DFT results

r2SCAN with HSE06 band edges run on hexagonal Ga₂S₃, gallium vacancy, site 6a at 0.01 0.33 0, in the growth that favours it most (remark: further charges may be stable) finished: defect formation energy at the valence band maximum (q = +3) = 1.01 eV, defect formation energy at the valence band maximum (q = +2) = 0.86 eV, defect formation energy at the valence band maximum (q = +1) = 1.46 eV, defect formation energy at the valence band maximum (q = 0) = 2.20 eV, defect formation energy at the valence band maximum (q = -1) = 2.90 eV, defect formation energy at the valence band maximum (q = -2) = 4.68 eV
DFT (r2SCAN) run on Zn₂Cd₃MgO₆ (space group Cm, No. 8) finished: E_f = -1.6 eV atom⁻¹
r2SCAN+SOC run on vacancy-ordered double perovskite PtCs₂Br₆ (space group Fm3̄m, No. 225) (remark: The undoped crystal's own electrons and holes change the coefficient by 10 μV/K or more up to 10¹⁸ per cm³ at 900 K, and the second set's often at heavier doping and lower temperature too. Those values hang on the gap, and on giving electrons and holes the same relaxation time. r2SCAN usually makes a gap too narrow. HSE06 gives these bands a gap of 2.20 eV) finished: intrinsic carrier density at 900 K = 6.6e+16 cm^-3
r2SCAN with HSE06 band edges run on Gd2S3-type Y2O3 (space group Pnma), Hf on Y's site, site 4c at 0.26 0.25 0.95 (remark: further charges may be stable) finished: charge-state transition level (+/0) referenced to the VBM = 4.26 eV, charge-state transition level (+/0) under the CBM = 0.02 eV
DFT (r2SCAN) run on PdCoSb₂ (space group P3̄m1, No. 164), (101̄1) surface, terminated by half a layer of Co, with Sb beneath finished: surface energy per unit area = 1.0 J/m²
r2SCAN+U run on AuMnAgO₄ (space group Imma, No. 74) finished: stiffness coefficient c11 = 212 GPa, stiffness coefficient c12 = 69.2 GPa, stiffness coefficient c13 = 83.4 GPa, stiffness coefficient c22 = 182 GPa, stiffness coefficient c23 = 132 GPa, stiffness coefficient c33 = 192 GPa
HSE06+D3(BJ) run on Mo₃WS₈ (space group P6̄m2, No. 187) finished: lowest optical phonon frequency at Γ (imaginary shown as negative) = 26.36 cm^-1
SOGGA run on Mg3Y3CuSi2 (space group P-62m) (remark: doubtful: it includes the strain energy of another functional's geometry) finished: E_f = -0.5 eV atom⁻¹
hybrid DFT (HSE06) run on AlGa₃P₄ (space group I4̄2m, No. 121), magnesium atom occupying a gallium lattice site, site 4d at 0 0.5 0.25 finished: charge-state transition level (0/-) referenced to the VBM = 0.07 eV, charge-state transition level (0/-) under the CBM = 2.22 eV
DFT (r2SCAN) run on NdGa₃B₄O₁₂ (space group R32, No. 155) finished: bulk modulus divided by modulus of rigidity = 2.97, longitudinal wave speed c_L = 7.47 km s⁻¹, S-wave velocity V_S = 3.60 km s⁻¹, Debye sound velocity v_D = 4.05 km s⁻¹, Debye temperature θ_D = 564 K, glass limit of κ_lat = 1.8 W/mK
r2SCAN, harmonic run on SnZr₂ (space group P6₃/mmc, No. 194) finished: lowest zone-centre optical mode frequency calculated with r2SCAN (negative if imaginary) = 77 cm^-1, max. phonon frequency at q = 0 (r2SCAN, without NAC) = 221 cm^-1, min. cell-doubling phonon freq. (r2SCAN, imaginary as negative) = 66 cm^-1, r2SCAN imaginary soft-mode frequency (most negative value, 0 if none) = 0 cm^-1, maximum phonon frequency (r2SCAN) = 221 cm^-1, mean vibrational frequency from the r²SCAN functional = 146 cm^-1
DFT (r2SCAN) run on GaPd₂Mg₆ (space group Immm, No. 71) finished: Pd 4d orbital occupancy per atom = 9.7, occupied Pd 4d band centre relative to E_F = -3.48 eV, Ga 4s orbital occupancy per atom = 1.6, occupied Ga 4s band centre relative to E_F = -6.43 eV, Ga 4p orbital occupancy per atom = 3.5, occupied Ga 4p band centre relative to E_F = -2.61 eV
r2SCAN+rVV10 run on BeHg₃Te₄ (space group I4̄2m, No. 121), (101) surface finished: surface energy per unit area = 0.4 J/m²
perturbation theory (r2SCAN) run on AlGa₂N₃ (space group Cmc2₁, No. 36), temperature: 600, bands: hse06, carriers: holes, doping: 19 finished: optical dielectric constant (AMSET input) = 5.0
r2SCAN, with independent particles run on Ir₂ThSi₂ (space group P4/nmm, No. 129) finished: extinction coefficient κ of the film at a wavelength of 365 nm = 2.34, Re(ñ) of the film at 365 nm = 2.76
DFT (r2SCAN) run on In₃PdMg₃Ge₂ (space group P6̄2m, No. 189) finished: incompressibility = 67 GPa
DFT (PBEsol) run on Ni₅Fe₂ (space group C2/c, No. 15), (001) surface, 12.7 Å film finished: magnetic moment = 1.2 μB/atom
DFT (r2SCAN) run on Co₅MnCr₂ (space group I4/mmm, No. 139) finished: ρ_calc = 7.96 g/cm3
r2SCAN+rVV10 run on BeZn₄HgTe₆ (space group Cm, No. 8) finished: incompressibility = 51 GPa
DFT (r2SCAN) run on PtCuBi₂O₆ (space group P2₁/c, No. 14), at 300 K finished: intragrain lattice thermal conductivity along a for a grain size of 100 nm = 4.7 W/mK, κ_L ∥ b (within one 100 nm grain) = 3.5 W/mK, c-axis κ_ph within one 100 nm crystallite = 3.1 W/mK
r2SCAN+rVV10 run on NpNi₂Na₂Te₄ (space group C2/m, No. 12) finished: Ni 3d orbital occupancy per atom = 8.8, occupied Ni 3d band centre relative to E_F = -1.87 eV, Np 6d orbital occupancy per atom = 2.4, Np 5f orbital occupancy per atom = 4.2, occupied Np 5f band centre relative to E_F = -0.84 eV, Te 5s orbital occupancy per atom = 1.7
r2SCAN+rVV10 with HSE06 band edges run on Nb₂SiTe₄ (space group P2₁/c, No. 14), niobium vacancy, site 4e at 0.35 0.71 0.25, in the growth that favours it most finished: E_form (E_F at midgap) = 1.25 eV
DFT (r2SCAN) run on Bi₃SbIn₄O₁₂ (space group Pm, No. 6) finished: mean bond length at the Bi site for 3-fold coordination = 2.225 Å, mean bond length at the Sb site for 3-fold coordination = 2.052 Å
DFT (r2SCAN) run on Sn₄Mg₃Ca₂ (space group Cmce, No. 64) finished: orbital-resolved DOS at E_F for Ca 3d (eV⁻¹ per Ca atom) = 0.45, orbital-resolved DOS at E_F for Sn 5s (eV⁻¹ per Sn atom) = 0.047, orbital-resolved DOS at E_F for Sn 5p (eV⁻¹ per Sn atom) = 0.85